First-principles data

crystal & space group & method & remark & result \\
\hline
Bi1 K1 Li6 O6 & #166 & HSE06 & - & magnetic moment 0.00 μB/formula unit \\
Ba2 O4 Ta1 & #139 & r²SCAN & - & total magnetic moment per formula unit 0.00 μB \\
N2 Sc1 Zr1 & #123 & r²SCAN & - & net moment 0.00 μB/formula unit \\
Gd6 O12 Te1 & #148 & HSEsol & other calculations of this phase find no net moment & magnetic moment per formula unit 42.00 μB \\
Al2 C1 Th3 & #213 & r²SCAN & - & total magnetic moment 0.00 μB/formula unit \\
Mn3Ni2RhP3 & Amm2 & r²SCAN & - & magnetic moment 0.00 μB per formula unit \\
HfV3O9 & Cc & r2SCANh & the magnetic order is undecided & total magnetic moment 1.00 μB per formula unit \\
Cr5 Li13 O18 & #15 & r2SCAN+U+rVV10 & the magnetic order is undecided & magnetic moment 7.00 μB per formula unit \\
F1 S2 V1 & #63 & r2SCAN+rVV10 & - & magnetic moment 0.00 μB per formula unit \\
KNb(PO4)2 & C2/m & r²SCAN & - & net magnetic moment per formula unit 0.00 μB \\
Fe5PtCoNi3 & P4mm & r²SCAN & another spin order may be lower & magnetic moment 19.23 μB/formula unit \\
Fe2 Hf1 O6 Sr1 & #123 & PBE & another spin order may be lower & total spin moment 4.47 μB per formula unit \\
SrBi2O4 & C2/m & r2SCAN+rVV10 & - & net moment per formula unit 0.00 μB \\
Mo1 N2 W2 & #166 & r²SCAN & - & total spin moment 0.00 μB/formula unit \\
Ca1 Ge1 Na1 O5 Sc1 & #67 & r²SCAN & - & magnetic moment 0.00 μB per formula unit \\
BaMnNi3ZnInGeAs & P4/nmm & r²SCAN & - & total spin moment 0.00 μB per formula unit \\
C1 Fe1 Th1 & #131 & r²SCAN & - & net moment per formula unit 0.00 μB \\
Co1 Pd1 Sc2 & #123 & optB88-vdW & other calculations of this phase find no net moment & net moment 0.55 μB per formula unit \\
ferroelectric RbH2PO4 & Fdd2 & r²SCAN & - & total spin moment 0.00 μB per formula unit \\
Hf1 P1 Ru1 & #189 & r²SCAN & - & net magnetic moment 0.00 μB per formula unit \\
Ba2 Bi3 O12 Ta1 & #162 & r2SCAN+rVV10 & - & magnetic moment 0.00 μB per formula unit \\
HfGeO4 & I41/a & r2SCAN+rVV10 & - & magnetic moment per formula unit 0.00 μB \\
K1 Na1 S1 & #62 & r²SCAN & - & total magnetic moment 0.00 μB/formula unit \\
Ag2 Al4 Bi1 Hg2 Sb1 Te6 & #25 & r²SCAN & - & total magnetic moment 0.00 μB per formula unit \\